Calculations on ordered W₀.₂₅Mo₀.₇₅N in P-3m1 with PET-MAD-S 1.6 (machine-learned potential) yield a volume of the unit cell (8 atoms) of 79.92 Å³ and a volume per atom of 9.990 Å³.
With DFT (PBEsol), we obtain for LaBa₂NbO₆ in P4/mmm a volume of the unit cell (10 atoms) of 163.9 Å³ and a volume per atom of 16.39 Å³.
Calculations on TiMoN₂ in P6₃/mmc with DFT (PBE) yield a volume of the unit cell (Z = 2) of 79.26 Å³.
Calculations on MnPtGa in F-43m with DFT (r2SCAN) yield a volume of the unit cell of 212.2 Å³, a number of formula units Z of 4 and a volume per atom of 17.68 Å³.
With DFT (r2SCAN), we obtain for Li₂SrNiH₈ in P-3m1 a volume of the unit cell of 111.5 Å³, a number of atoms in the cell of 12 and a volume per atom of 9.290 Å³.
Calculations on ZnCoO2 in P3m1 with r2SCAN+rVV10 yield a volume of the unit cell (Z = 1) of 46.48 Å³ and a volume per atom of 11.62 Å³.
With DFT (r2SCAN), we obtain for ZrTaNb4N6 in P-6m2 a volume of the unit cell of 130.1 Å³ and a number of atoms in the cell of 12.
Calculations on cesium nitrite (CsNO₂) in Amm2 with r2SCAN+rVV10 yield a volume of the unit cell (Z = 2) of 159.6 Å³.
Calculations on Hf₂ZrTiO₈ in Cmm2 with DFT (PBEsol) yield a volume of the unit cell of 286.3 Å³ and a number of formula units Z of 2.
Calculations on Cr9CoIr2 in Immm with rMS-RPBEl yield a volume of the unit cell (24 atoms) of 283.6 Å³.
Calculations on ordered Sn₀.₅Si₁.₅Ge₃Pb in P31m with PET-OMat-S (machine-learned potential) yield a volume of the unit cell of 321.7 Å³ and a number of atoms in the cell of 12.
With r2SCAN+rVV10, we obtain for In5P3S3 in Pmm2 a volume of the unit cell of 288.5 Å³ and a number of atoms in the cell of 11.
Calculations on ordered MgIn₀.₇₅Ga₀.₂₅ in P4/mmm with AM05 yield a volume of the unit cell of 174.5 Å³ and a number of atoms in the cell of 8.
With rev-vdW-DF2, we obtain for silicon tetraiodide (SiI₄) in P-43m a volume of the unit cell of 216.4 Å³ and a number of atoms in the cell of 5.
Calculations on ordered Mg₀.₅Cd₀.₅Se₀.₅Te₀.₅ in R3m with DFT (r2SCAN) yield a volume of the unit cell (hexagonal axes) of 368.3 Å³, a number of atoms in the cell of 12 and a volume per atom of 30.69 Å³.
With r2SCAN+rVV10, we obtain for Sc₂Te in P6₃/mmc a volume of the unit cell of 157.1 Å³, a number of formula units Z of 2 and a volume per atom of 26.19 Å³.
Calculations on RbLi(N3)2 in I4/mcm with DFT (r2SCAN) yield a volume of the unit cell (32 atoms) of 538.6 Å³ and a volume per atom of 16.83 Å³.
With DFT (PBEsol), we obtain for rhombohedral samarium oxyfluoride a volume of the unit cell (hexagonal axes, 18 atoms) of 249.8 Å³.
Calculations on Cs₂RbTaOF₅ in I4mm with DFT (r2SCAN) yield a volume of the unit cell of 415.7 Å³ and a number of formula units Z of 2.
Calculations on CaVB₄ in P6/mmm with WC yield a volume of the unit cell of 56.84 Å³, a number of atoms in the cell of 6 and a volume per atom of 9.473 Å³.
With SCAN, we obtain for zinc blende cadmium oxide a volume of the unit cell of 129.6 Å³ and a number of formula units Z of 4.
Calculations on ordered In₀.₈Ga₀.₂P₀.₆Sb₀.₄ in Imm2 with DFT (PBEsol) yield a volume of the unit cell of 553.5 Å³ and a number of atoms in the cell of 20.
Calculations on 1T-titanium ditelluride with DFT (PBEsol) yield a volume of the unit cell of 76.12 Å³ and a number of atoms in the cell of 3.
With DFT (PBEsol), we obtain for InAl₅N₆ in P3m1 a volume of the unit cell (12 atoms) of 134.9 Å³.
With DFT (PBEsol), we obtain for HfSi₂N₄ in Pm a volume of the unit cell of 170.9 Å³ and a number of atoms in the cell of 14.
Calculations on In₃GaSbAs₃ in Amm2 with DFT (r2SCAN) yield a volume of the unit cell of 457.1 Å³ and a number of formula units Z of 2.
Calculations on Hg₄SSe₂Te in R3m with PET-OMat-S (machine-learned potential) yield a volume of the unit cell (hexagonal axes) of 752.2 Å³, a number of formula units Z of 3 and a volume per atom of 31.34 Å³.
Calculations on PbBi₂O₄ in P-4 with optB86b-vdW yield a volume of the unit cell (56 atoms) of 1022 Å³.
With DFT (PBEsol), we obtain for RbSrMgIn in F-43m a volume of the unit cell of 586.8 Å³ and a number of formula units Z of 4.
Calculations on AuPd in P-6m2 with TM yield a volume of the unit cell (2 atoms) of 31.85 Å³ and a volume per atom of 15.93 Å³.
With DFT (r2SCAN), we obtain for SrGeN₂ in I-42d a volume of the unit cell (16 atoms) of 229.3 Å³.
Calculations on WTiV₂O₈ in P2/m with PET-OMat-S (machine-learned potential) yield a volume of the unit cell of 132.9 Å³ and a number of formula units Z of 1.